Calculated properties

Formula; Symmetry; System; Theory; Remark; Result
intermetallic YMg3Ga2; Immm; -; r2SCAN meta-GGA; -; "number of electrons in occupied 4d states per Y atom 2.3; centroid of the occupied Y 4d PDOS (EF = 0) -2.09 eV; number of electrons in occupied 4s states per Ga atom 1.4; centroid of the occupied Ga 4s PDOS (EF = 0) -6.63 eV; number of electrons in occupied 4p states per Ga atom 3.3; centroid of the occupied Ga 4p PDOS (EF = 0) -2.32 eV"
In4AsP3; P-43m; neutral As vacancy, As-rich; r²SCAN+rVV10; -; defect formation energy without geometry optimisation 3.27 eV
ordered Sr3Sb0.5P1.5; P2_1/m; n-type carriers; HSE06 + spin-orbit coupling; -; "thermopower at 300 K for a doping level of 1e+18 cm⁻³ -310 uV/K; thermopower at 300 K for a doping level of 1e+19 cm⁻³ -120 uV/K; thermopower at 300 K for a doping level of 1e+20 cm⁻³ -71 uV/K; thermopower at 300 K for a doping level of 1e+21 cm⁻³ -54 uV/K"
strontium zirconium fluoride (SrZr2F11); Ibam; -; r2SCAN meta-GGA; -; D(EF) 0.73 per eV per atom
AlB2-type BaGa2; P6/mmm; (11-20) surface, 8.7 Å film; HSE06 hybrid DFT; -; theoretical bandgap 0.0 eV
a-SiAlOxNy (Si:Al = 89:11, O:N = 35:65); -; -; r²SCAN+rVV10; a learned potential made the glass; "Cahill-Pohl lower limit to the thermal conductivity at 300 K 1.5 W/mK; high-temperature limit of the Cahill-Pohl minimum thermal conductivity 2.2 W/mK; longitudinal sound velocity 9.05 km s⁻¹; transverse sound velocity 5.25 km s⁻¹"
In0.25Al0.25Ga0.5As/Zn0.125Mg0.875S0.0625Se0.9375 heterostructure, pseudomorphic on In0.25Ga0.75As(110); -; -; HSE06 + spin-orbit coupling; this method failed a lab check: barrier for electrons; CBO (Zn0.125Mg0.875S0.0625Se0.9375 − In0.25Al0.25Ga0.5As) 0.362 eV
zirconium zinc carbide (Zr3ZnC2); P6_3/mmc; -; r2SCAN meta-GGA; -; "C11 300 GPa; C12 99.0 GPa; C13 68.2 GPa; C33 197 GPa; C44 42.9 GPa"